DFT results

According to AMSET without the carriers' screening of phonons (r2SCAN's bands fitted to HSE06's, with spin-orbit coupling), CsAgTe2 in C2/m has a Seebeck coefficient with 10¹⁹ electrons per cm³ at 600 K by AMSET of -432 μV/K, a rate at which polar phonons scatter electrons in the pure crystal at 600 K of 170.8 per ps, a share of polar phonons in the pure crystal's scattering of electrons at 600 K of 90 % and a conductivity with 10¹⁹ electrons per cm³ at 600 K by AMSET of 27 S/cm.